Simulation summary

[rev-vdW-DF2] monoclinic Ta2Mo3 in C2/m, No. 12: cell volume (Z = 2) = 164.4 Å³, volume per atom = 16.44 Å³
[PBEsol] hexagonal Zr5Sn3O in P63/mcm, No. 193: cell volume (18 atoms) = 346.0 Å³
[PBEsol] GaInAsSb in P2/m: cell volume = 230.4 Å³, number of atoms in the cell = 8
[PET-OMAD-S (machine-learned potential)] Hf3N in R-3c: cell volume (hexagonal axes) = 404.7 Å³, number of atoms in the cell = 24